{"formula": "Pt5SSe8Te", "sg": "P3m1", "xc": "MS-PBEl", "electronic density of states near the Fermi level (within about 0.4 eV) [states/eV per atom]": 0.252}
{"formula": "RuCo3Cu2", "sg": "Amm2", "case": "neutral vacant cobalt site (Va_Co) (next to 4 Co, 4 Cu and 4 Ru), periodic cell with 36 atoms", "xc": "r2SCAN", "electronic density of states near the Fermi level (within about 0.4 eV) [states/eV per atom]": 0.821, "degree of spin polarisation around E_F [%]": -41.51, "total spin moment m_s of the cell [Bohr magnetons]": 35.83, "highest spin moment of any atom [Bohr magnetons]": 2.010}
{"formula": "Ta3NbMoS10", "sg": "R3m", "xc": "LDA", "electronic density of states near the Fermi level (within about 0.4 eV) [states/eV per atom]": 0.546}
{"formula": "LaAg6Al6", "sg": "C2/m", "case": "neutral boron at an interstitial site (B_i), periodic cell with 26 atoms", "xc": "r2SCAN-L", "electronic density of states near the Fermi level (within about 0.4 eV) [states/eV per atom]": 0.296}
{"formula": "Ta7Cr", "sg": "R-3m", "case": "neutral boron at an interstitial site (B_i), periodic cell with 32 atoms", "xc": "HISS", "electronic density of states near the Fermi level (within about 0.4 eV) [states/eV per atom]": 0.836}
{"formula": "TiV3C2Ge2", "sg": "P3m1", "case": "neutral vacant vanadium site (Va_V) (site 3 of 3), periodic cell with 32 atoms", "xc": "r2SCAN", "electronic density of states near the Fermi level (within about 0.4 eV) [states/eV per atom]": 0.524}
{"formula": "WPt5", "sg": "Cmmm", "case": "neutral vacant tungsten site (Va_W), periodic cell with 36 atoms", "xc": "r2SCAN", "electronic density of states near the Fermi level (within about 0.4 eV) [states/eV per atom]": 0.862}
{"formula": "La8RuIrPt2", "sg": "P2/m", "xc": "HSE03", "electronic density of states near the Fermi level (within about 0.4 eV) [states/eV per atom]": 0.821}
{"formula": "Ta2MoVS8", "sg": "Pmm2", "xc": "r2SCAN+rVV10", "electronic density of states near the Fermi level (within about 0.4 eV) [states/eV per atom]": 0.317, "degree of spin polarisation around E_F [%]": -11.47, "highest spin moment of any atom [Bohr magnetons]": 1.363}
{"formula": "TiNb15", "sg": "Pm-3m", "xc": "HISS", "electronic density of states near the Fermi level (within about 0.4 eV) [states/eV per atom]": 1.159}
{"formula": "Mg4Au2Zn", "sg": "R-3m", "case": "zinc-site tin (Sn_Zn), 1 out of 7", "xc": "PBEsol", "electronic density of states near the Fermi level (within about 0.4 eV) [states/eV per atom]": 0.308}
{"formula": "Ni6Pd2Sn3Sb", "sg": "Pmm2", "case": "uniaxial strain ε = -0.5% along [001]", "xc": "r2SCAN", "electronic density of states near the Fermi level (within about 0.4 eV) [states/eV per atom]": 0.614, "elastic strain energy [meV/atom]": 0.177, "longitudinal stress in uniaxial tension (+) or compression (−) [GPa]": -0.699}
{"formula": "Ba2Pd4AuSn3", "sg": "P-4m2", "case": "tin-site silicon (Si_Sn) (5-fold site), 16.7% Si doping", "xc": "optPBE-vdW", "electronic density of states near the Fermi level (within about 0.4 eV) [states/eV per atom]": 0.521}
{"formula": "BaAu3Bi3", "sg": "P63/m", "case": "neutral Bi vacancy, 28-atom cell", "xc": "LDA", "electronic density of states near the Fermi level (within about 0.4 eV) [states/eV per atom]": 0.393}
{"formula": "FeRuAl2", "sg": "P4/mmm", "xc": "r2SCAN", "electronic density of states near the Fermi level (within about 0.4 eV) [states/eV per atom]": 0.603, "degree of spin polarisation around E_F [%]": -62.32, "highest spin moment of any atom [Bohr magnetons]": 2.153}
{"formula": "Ni6TiSi2Ge2", "sg": "Amm2", "xc": "HSEsol", "electronic density of states near the Fermi level (within about 0.4 eV) [states/eV per atom]": 0.365, "mixing energy relative to Ni6TiGe4 and Ni6TiSi4 in the P-6m2 structure [meV/atom]": -9.316}
{"formula": "TiS", "sg": "P63/mmc", "case": "Au substituting for Ti, 1 in 18", "xc": "r2SCAN+SOC", "electronic density of states near the Fermi level (within about 0.4 eV) [states/eV per atom]": 0.655}
{"formula": "Bi3Te4", "case": "two-dimensional (2D) nanosheet", "xc": "r2SCAN+D4", "remark": "doubtful", "electronic density of states near the Fermi level (within about 0.4 eV) [states/eV per atom]": 0.420}
{"formula": "Ti2Cd", "sg": "Fmmm", "xc": "r2SCAN", "electronic density of states near the Fermi level (within about 0.4 eV) [states/eV per atom]": 0.679}
{"formula": "ordered Hf0.75Ti0.25Fe2", "sg": "R3m", "case": "+0.75% (10-10) biaxial strain", "xc": "PBEsol", "remark": "doubtful", "electronic density of states near the Fermi level (within about 0.4 eV) [states/eV per atom]": 0.950, "degree of spin polarisation around E_F [%]": -11.50, "highest spin moment of any atom [Bohr magnetons]": 1.781, "elastic strain energy [meV/atom]": 1.512, "⟨σ_∥⟩ (tension positive) [GPa]": 2.409}
{"formula": "CdMgSn", "sg": "P4/nmm", "case": "with the lattice vectors of CdMnSn", "xc": "optB86b-vdW", "electronic density of states near the Fermi level (within about 0.4 eV) [states/eV per atom]": 0.368}
{"formula": "WC-type HfS", "xc": "r2SCAN", "electronic density of states near the Fermi level (within about 0.4 eV) [states/eV per atom]": 0.087}
{"formula": "Hf4MnFe3", "sg": "P4/mmm", "case": "neutral Hf vacancy (next to 4 Fe and 4 Mn), 32-atom cell", "xc": "MVS", "electronic density of states near the Fermi level (within about 0.4 eV) [states/eV per atom]": 0.968, "degree of spin polarisation around E_F [%]": -39.96, "total spin moment m_s of the cell [Bohr magnetons]": 21.13, "highest spin moment of any atom [Bohr magnetons]": 3.064}
{"formula": "Ti3WCu2", "sg": "P4/mmm", "xc": "r2SCAN", "electronic density of states near the Fermi level (within about 0.4 eV) [states/eV per atom]": 1.079}
{"formula": "ZrSnS3Se", "sg": "Cm", "xc": "PBEsol", "electronic density of states near the Fermi level (within about 0.4 eV) [states/eV per atom]": 0.202}
{"formula": "TiNi2ZnAl4", "sg": "I4/mmm", "case": "titanium-site zirconium (Zr_Ti), 1 out of 4", "xc": "optB88-vdW", "electronic density of states near the Fermi level (within about 0.4 eV) [states/eV per atom]": 0.422}
{"formula": "Mn3Co7Pt2", "sg": "Pm", "xc": "r2SCAN", "electronic density of states near the Fermi level (within about 0.4 eV) [states/eV per atom]": 0.883, "degree of spin polarisation around E_F [%]": -38.08, "highest spin moment of any atom [Bohr magnetons]": 3.394}
{"formula": "C11b Cr2Al", "sg": "I4/mmm", "case": "aluminum-site nickel (Ni_Al), 11.1% Ni doping", "xc": "PBEsol", "electronic density of states near the Fermi level (within about 0.4 eV) [states/eV per atom]": 0.839}
{"formula": "Ba2MgAu3Zn4", "sg": "P-4m2", "case": "neutral vacant gold site (Va_Au) (4-fold site), periodic cell with 30 atoms", "xc": "r2SCAN", "electronic density of states near the Fermi level (within about 0.4 eV) [states/eV per atom]": 0.529}
{"formula": "Mg4Ir2GeSi", "sg": "P-6m2", "case": "germanium-site arsenic (As_Ge), 1 out of 4", "xc": "LDA+SOC", "electronic density of states near the Fermi level (within about 0.4 eV) [states/eV per atom]": 0.265}
{"formula": "RhSn2", "sg": "Cmce", "case": "-1% (010) biaxial strain", "xc": "TM", "electronic density of states near the Fermi level (within about 0.4 eV) [states/eV per atom]": 0.378}
{"formula": "PtCuAl2", "sg": "Fm-3m", "case": "neutral platinum on the copper site (Pt_Cu), periodic cell with 32 atoms", "xc": "r2SCAN", "electronic density of states near the Fermi level (within about 0.4 eV) [states/eV per atom]": 0.214}